{"formula": "β-sodium disulfide", "xc": "r2SCAN", "Froehlich coupling parameter of the electron polaron": 2.03, "stabilisation energy of the electron polaron [meV]": 60, "effective mass of the electron polaron [m_0]": 0.79, "Fröhlich α (holes)": 3.84, "binding energy of the hole polaron [meV]": 117, "hole-polaron mass m_pol [m_0]": 8.5}
{"formula": "ScGaO3", "sg": "R-3", "xc": "r2SCAN", "Froehlich coupling parameter of the electron polaron": 3.23, "stabilisation energy of the electron polaron [meV]": 281, "Fröhlich α (holes)": 3.51, "binding energy of the hole polaron [meV]": 306}
{"formula": "γ-TeO2", "sg": "P212121", "xc": "r2SCAN", "Froehlich coupling parameter of the electron polaron": 2.10, "stabilisation energy of the electron polaron [meV]": 121, "effective mass of the electron polaron [m_0]": 1.1, "Fröhlich α (holes)": 4.82, "binding energy of the hole polaron [meV]": 292, "hole-polaron mass m_pol [m_0]": 15}
{"formula": "CaBiS2F", "sg": "#129", "xc": "r2SCAN+rVV10 and r2SCAN", "Froehlich coupling parameter of the electron polaron": 0.943, "stabilisation energy of the electron polaron [meV]": 30, "Fröhlich α (holes)": 0.964, "binding energy of the hole polaron [meV]": 31, "mean LO phonon frequency ωLO [meV]": 32}
{"formula": "columbite-type tin dioxide", "xc": "r2SCAN", "Froehlich coupling parameter of the electron polaron": 0.980, "stabilisation energy of the electron polaron [meV]": 71, "effective mass of the electron polaron [m_0]": 0.25, "mean LO phonon frequency ωLO [meV]": 71}
{"formula": "barium metasilicate", "sg": "#166", "xc": "r2SCAN", "Froehlich coupling parameter of the electron polaron": 2.17, "stabilisation energy of the electron polaron [meV]": 157, "effective mass of the electron polaron [m_0]": 0.66, "Fröhlich α (holes)": 4.73, "binding energy of the hole polaron [meV]": 356, "hole-polaron mass m_pol [m_0]": 7.2}
{"formula": "YInS3", "sg": "#40", "xc": "r2SCAN+rVV10 and r2SCAN", "Froehlich coupling parameter of the electron polaron": 1.52, "stabilisation energy of the electron polaron [meV]": 57, "Fröhlich α (holes)": 1.98, "binding energy of the hole polaron [meV]": 77, "hole-polaron mass m_pol [m_0]": 1.7, "mean LO phonon frequency ωLO [meV]": 37}
{"formula": "zinc tungstate", "sg": "#15", "xc": "r2SCAN+rVV10 and r2SCAN", "Froehlich coupling parameter of the electron polaron": 4.54, "stabilisation energy of the electron polaron [meV]": 290, "Fröhlich α (holes)": 2.97, "binding energy of the hole polaron [meV]": 185, "hole-polaron mass m_pol [m_0]": 2.8, "mean LO phonon frequency ωLO [meV]": 60}